formula & case & functional & remark & ΔH relative to the NiAs structure type [meV per atom] \\
\hline
zinc-blende CaTe & external pressure of 1.5 GPa & WC & doubtful: it includes the strain energy of another functional's geometry & 395.3 \\